DFT results

r2SCAN meta-GGA predicts that Ca2Pd4Zn3 (space group Cmce) has a unscreened plasma energy of free electrons of 3.67 eV, a least unscreened plasma energy over polarisations of 3.41 eV, a lowest plasmon of 10.45 eV, a plasmonic quality −ε1/ε2 at 633 nm of 0.63, a sunlight absorbed by an opaque piece of 35 % and a daylight through a 10 nm film of 34 %.

r2SCAN meta-GGA gives Ca2Pt4GeSb3 (space group P-4m2) a unscreened plasma energy of free electrons of 4.61 eV, a least unscreened plasma energy over polarisations of 3.74 eV, a lowest plasmon of 13.86 eV, a plasmonic quality −ε1/ε2 at 633 nm of 0.42, a sunlight absorbed by an opaque piece of 41 % and a daylight through a 10 nm film of 40 %.

r2SCAN meta-GGA predicts that intermetallic MgRuIn4 (space group I4/mcm) has a unscreened plasma energy of free electrons of 3.82 eV, a least unscreened plasma energy over polarisations of 3.64 eV, a lowest plasmon of 12.53 eV, a sunlight absorbed by an opaque piece of 41 %, a daylight through a 10 nm film of 22 % and a width of hyperbolic range of 0.00 eV.

r2SCAN meta-GGA predicts that intermetallic La4RuPd3 (space group Pmm2) has a unscreened plasma energy of free electrons of 3.63 eV, a least unscreened plasma energy over polarisations of 3.15 eV, a lowest plasmon of 10.70 eV, a sunlight absorbed by an opaque piece of 45 %, a daylight through a 10 nm film of 25 % and a width of hyperbolic range of 0.00 eV.

r2SCAN meta-GGA gives intermetallic Sc3RhPd2Ga3 (space group P-62m) a unscreened plasma energy of free electrons of 3.09 eV, a least unscreened plasma energy over polarisations of 2.95 eV, a lowest plasmon of 13.33 eV, a sunlight absorbed by an opaque piece of 45 %, a daylight through a 10 nm film of 24 % and a width of hyperbolic range of 0.00 eV.

r2SCAN meta-GGA predicts that Sc4SiAsTe2 (space group P2/m) has a unscreened plasma energy of free electrons of 3.25 eV, a least unscreened plasma energy over polarisations of 2.65 eV, a lowest plasmon of 16.62 eV, a sunlight absorbed by an opaque piece of 60 %, a daylight through a 10 nm film of 38 % and a width of hyperbolic range of 0.05 eV.

r2SCAN+rVV10 predicts that lanthanum antimonide (LaSb3) (space group Pm-3m) has a unscreened plasma energy of free electrons of 7.38 eV, a lowest plasmon of 14.79 eV, a plasmonic quality −ε1/ε2 at 633 nm of 0.43, a sunlight absorbed by an opaque piece of 28 %, a daylight through a 10 nm film of 18 % and a mean interband ε2 from 800 to 2500 nm of 40.

r2SCAN meta-GGA gives intermetallic Ba2Pt2Au (space group C2/c) a unscreened plasma energy of free electrons of 2.44 eV, a least unscreened plasma energy over polarisations of 1.83 eV, a lowest plasmon of 20.22 eV, a sunlight absorbed by an opaque piece of 54 %, a daylight through a 10 nm film of 33 % and a width of hyperbolic range of 0.00 eV.